Computed values

At the DFT-HSE06 level, KSi (No. 142) shows a calculated least direct gap of 1.96 eV and a calculated band gap with spin-orbit coupling of 1.76 eV.